With optB88-vdW, we obtain for Sr₂Pb₄Te₅S (C2/m) a cell volume V of 851.2 Å³, a number of atoms in the cell of 24 and a volume per atom of 35.47 Å³.
Calculations on cubic barium metaplumbate (Pm3̄m) with r2SCAN+rVV10 yield a cell volume V of 78.15 Å³ and a number of formula units Z of 1.
Calculations on La₁₆VSi₁₁ (P4̄) with DFT-PBEsol yield a unit cell volume of 764.4 Å³ and a number of formula units Z of 1.
Calculations on Ti₃Ru₃IrRh₂Al₃ (Imm2) with DFT-HSE06 yield a unit cell volume (24 atoms) of 328.5 Å³.
With DFT-r2SCAN, we obtain for MgV8O9 (P-1) a unit cell volume of 350.3 Å³ and a number of formula units Z of 2.
With rVV10, we obtain for InSb₃SeTe₅ (R3m) a unit cell volume (hexagonal axes, Z = 3) of 980.2 Å³.
Calculations on Ti₂N (dititanium nitride) (R3̄m) with DFT-HSE06 yield a volume of the unit cell (hexagonal axes) of 110.5 Å³ and a number of atoms in the cell of 9.
Calculations on Ti₆PdSn₂ (P6̄2m) with DFT-PBEsol yield a unit-cell volume of 158.4 Å³ and a number of atoms in the cell of 9.
Calculations on HfFePd₆ (P4/mmm) with DFT-r2SCAN yield a conventional cell volume (8 atoms) of 121.0 Å³.
With DFT-HSE06, we obtain for Ba₃Ta₄ReO₁₅ (P4/mbm) a unit cell volume of 630.2 Å³ and a number of atoms in the cell of 46.
With DFT-PBE, we obtain for Ge₂SeTe (R3̄m) a volume of the conventional unit cell (hexagonal axes, 12 atoms) of 298.4 Å³.
Calculations on HfZrTiO₆ (I4mm) with DFT-r2SCAN yield a volume of the unit cell (18 atoms) of 185.7 Å³ and a volume per atom of 10.32 Å³.